Simulation summary

Within r²SCAN, La2Pd4CuGe3 (space group P-4m2) is found to have a volume of 19.2 A^3/atom.
MoAl (space group Cmcm) was studied in optB88-vdW, where its volume equals 15.3 A^3/atom.
Within r²SCAN, HfNi2P2 (space group I4/mmm) is found to have a volume of 12.7 A^3/atom.
ScAuSb2 (space group P4/nmm) was studied in r²SCAN, where its volume equals 22.5 A^3/atom.